First-principles data

GaSiP2ON5 (No. 1) / HISS / calculated HISS band gap 6.44 eV / offset of the lowest direct gap above the band gap calculated with HISS 0.14 eV